Q: What does PET-OMat-S (machine-learned potential) give for NbRu2Pt [P4/mmm] (remark: without LO-TO splitting)?
A: The highest Γ-point phonon frequency is 194 1/cm.